{"compound": "tetragonal PdV7", "space_group": "I4/mmm", "method": "DFT-r2SCAN", "nearest-neighbour spacing d(V–V) [Å]": 2.52, "distance between the nearest vanadium and palladium atoms [Å]": 2.62}
{"compound": "monoclinic MoMnSr2O6", "space_group": "C2/c", "method": "r2SCAN+U", "distance between the nearest molybdenum and oxygen atoms [Å]": 1.92, "distance between the nearest manganese and oxygen atoms [Å]": 2.14, "distance between the nearest strontium and oxygen atoms [Å]": 2.51}
{"compound": "CaRuPF", "space_group": "P4/nmm", "method": "DFT-r2SCAN", "distance between the nearest ruthenium and phosphorus atoms [Å]": 2.32, "distance between the nearest calcium and fluorine atoms [Å]": 2.34}
{"compound": "SrNi3Si2", "space_group": "P63/mmc", "method": "DFT-r2SCAN", "distance between the nearest nickel and silicon atoms [Å]": 2.27, "nearest-neighbour spacing d(Ni–Ni) [Å]": 2.52, "distance between the nearest strontium and silicon atoms [Å]": 3.25}
{"compound": "Mg5In4Sn", "space_group": "P4/mmm", "method": "DFT-r2SCAN", "distance between the nearest magnesium and indium atoms [Å]": 3.15, "distance between the nearest magnesium and tin atoms [Å]": 3.18}
{"compound": "triclinic Re2Sb4O13", "space_group": "P-1", "method": "r2SCAN+rVV10", "distance between the nearest rhenium and oxygen atoms [Å]": 1.71, "distance between the nearest antimony and oxygen atoms [Å]": 1.95}
{"compound": "tetragonal Pt3Pd12Co", "space_group": "P4/mmm", "method": "DFT-r2SCAN", "distance between the nearest cobalt and palladium atoms [Å]": 2.69, "nearest-neighbour spacing d(Pd–Pd) [Å]": 2.69, "distance between the nearest palladium and platinum atoms [Å]": 2.76}
{"compound": "Rb4Fe2O5", "space_group": "C2/c", "method": "r2SCAN+U", "distance between the nearest iron and oxygen atoms [Å]": 1.82, "distance between the nearest rubidium and oxygen atoms [Å]": 2.73}